SevenNet-0 (machine-learned potential) predicts that AlCdAgS3 (space group Cm, no. 8) has a cell volume of 278.9 Å³ and a number of formula units Z of 2.
r2SCAN predicts that SiO2 (space group P4_2/n, no. 86) has a cell volume of 309.9 Å³ and a number of atoms in the cell of 30.
r2SCAN gives Ga5RuY (space group P4/mmm, no. 123) a cell volume of 126.1 Å³ and a number of atoms in the cell of 7.
MACE-MPA-0 (machine-learned potential) predicts that LuYO3 (space group P3m1, no. 156) has a cell volume (Z = 1) of 66.34 Å³.
r2SCAN+D3(BJ) gives C26H10F2N4S2 (space group P-1) (remark: doubtful: the cell isn't fully relaxed) a cell volume (44 atoms) of 484.2 Å³.
PBEsol predicts that MnTe (space group Fm-3m, no. 225) (remark: not the ground state) has a cell volume of 174.8 Å³, a number of formula units Z of 4 and a volume per atom of 21.85 Å³.
r2SCAN predicts that Zn2Ag4La (space group I4/mmm, no. 139) has a cell volume of 266.7 Å³ and a number of formula units Z of 2.
r2SCAN predicts that Sr4Ag6AlGaSn8 (space group I-42m) has a cell volume (40 atoms) of 1013 Å³ and a volume per atom of 25.33 Å³.
PET-OMAD-S (machine-learned potential) gives Ga5CoY (space group P4/mmm, no. 123) a cell volume (7 atoms) of 116.4 Å³.
r2SCAN+rVV10 gives Cs2BaTe2 (space group Ibam) a cell volume of 1118 Å³ and a number of formula units Z of 4.
HSE06 predicts that Sn2PbBa3O9 (space group P-3m1, no. 164) has a cell volume of 217.8 Å³, a number of formula units Z of 1 and a volume per atom of 14.52 Å³.
PET-MAD-S 1.6 (machine-learned potential) gives ZnNaAs (space group P-6m2, no. 187) a cell volume of 67.36 Å³, a number of atoms in the cell of 3 and a volume per atom of 22.45 Å³.
r2SCAN predicts that Nb2Ta2HfN5 (space group R3m, no. 160) has a cell volume (hexagonal axes, Z = 3) of 325.9 Å³ and a volume per atom of 10.86 Å³.
r2SCAN gives Al2GaIn2P5 (space group I-4m2, no. 119) a cell volume of 447.8 Å³, a number of formula units Z of 2 and a volume per atom of 22.39 Å³.
PBEsol gives AuY2Mg (space group P4/mmm, no. 123) a cell volume (Z = 1) of 96.37 Å³.
PET-OMAD-S (machine-learned potential) predicts that TaNb3N4 (space group C2) has a cell volume of 170.8 Å³ and a number of formula units Z of 2.